Simulation summary

| formula | space group | method | result |
|---|---|---|---|
| Ca₂Mg₃Pt₂In | Cm, No. 8 | DFT (r2SCAN) | second-order elastic constant C46 2.8 GPa |
| SrPt₃Zn₂ | P6/mmm, No. 191 | DFT (r2SCAN) | second-order elastic constant C11 214 GPa; second-order elastic constant C12 76.5 GPa; second-order elastic constant C13 99.0 GPa; second-order elastic constant C33 247 GPa; second-order elastic constant C44 61.4 GPa |
| W₄Mo₄Cr | Fmmm, No. 69 | DFT (r2SCAN) | second-order elastic constant C11 467 GPa; second-order elastic constant C12 181 GPa; second-order elastic constant C13 221 GPa; second-order elastic constant C22 513 GPa; second-order elastic constant C23 179 GPa; second-order elastic constant C33 471 GPa |
| C₈H₈N₄O₂S | Cc, No. 9 | r2SCAN+rVV10 | second-order elastic constant C11 41.4 GPa; second-order elastic constant C12 7.5 GPa; second-order elastic constant C13 4.4 GPa; second-order elastic constant C22 39.9 GPa; second-order elastic constant C23 7.0 GPa; second-order elastic constant C33 10.7 GPa |
| GaSe | C2/m, No. 12 | r2SCAN+rVV10 | second-order elastic constant C44 8.1 GPa; second-order elastic constant C55 26.2 GPa; second-order elastic constant C66 26.1 GPa; second-order elastic constant C15 2.7 GPa; second-order elastic constant C25 -11.9 GPa; second-order elastic constant C35 2.2 GPa |
| BaSr₂Bi₂ | P-3m1, No. 164 | r2SCAN+rVV10 | second-order elastic constant C11 48.2 GPa; second-order elastic constant C12 21.8 GPa; second-order elastic constant C13 21.5 GPa; second-order elastic constant C33 21.5 GPa; second-order elastic constant C44 21.4 GPa; second-order elastic constant C14 -1.3 GPa |
| C8H16Cl2CuHg2N8 | P-1 | r2SCAN+rVV10 | second-order elastic constant C24 -0.1 GPa; second-order elastic constant C25 -0.8 GPa; second-order elastic constant C26 2.0 GPa; second-order elastic constant C34 0.2 GPa; second-order elastic constant C35 -2.0 GPa; second-order elastic constant C36 1.7 GPa |
| RbBaTaS₄ | Pnma, No. 62 | r2SCAN+rVV10 | second-order elastic constant C44 2.9 GPa; second-order elastic constant C55 16.9 GPa; second-order elastic constant C66 15.6 GPa |
| NiSb₂F₁₂ | P-1, No. 2 | r2SCAN+U+rVV10 | second-order elastic constant C11 55.1 GPa; second-order elastic constant C12 17.3 GPa; second-order elastic constant C13 14.3 GPa; second-order elastic constant C22 80.0 GPa; second-order elastic constant C23 20.3 GPa; second-order elastic constant C33 45.0 GPa |
| Pr₃ReO₇ | Cmcm, No. 63 | DFT (r2SCAN) | second-order elastic constant C11 286 GPa; second-order elastic constant C12 105 GPa; second-order elastic constant C13 122 GPa; second-order elastic constant C22 189 GPa; second-order elastic constant C23 56.2 GPa; second-order elastic constant C33 268 GPa |
| CuZrF₆·4H₂O | P2₁/c, No. 14 | r2SCAN+rVV10 | second-order elastic constant C46 -2.2 GPa |
| Mg₃Pd | P6₃cm, No. 185 | DFT (r2SCAN) | second-order elastic constant C11 97.5 GPa; second-order elastic constant C12 47.3 GPa; second-order elastic constant C13 47.3 GPa; second-order elastic constant C33 94.1 GPa; second-order elastic constant C44 15.9 GPa |
| LiCdPO₄ | Pna2₁, No. 33 | DFT (r2SCAN) | second-order elastic constant C44 28.7 GPa; second-order elastic constant C55 35.5 GPa; second-order elastic constant C66 38.0 GPa |
| Hf₅NbC₆ | C2/m, No. 12 | DFT (r2SCAN) | second-order elastic constant C46 10.3 GPa |
| FeGeOS | P2₁2₁2₁, No. 19 | DFT (r2SCAN) | second-order elastic constant C11 104 GPa; second-order elastic constant C12 35.7 GPa; second-order elastic constant C13 33.7 GPa; second-order elastic constant C22 96.3 GPa; second-order elastic constant C23 23.7 GPa; second-order elastic constant C33 59.6 GPa |
| YAs₃O₉ | Cc, No. 9 | DFT (r2SCAN) | second-order elastic constant C46 2.7 GPa |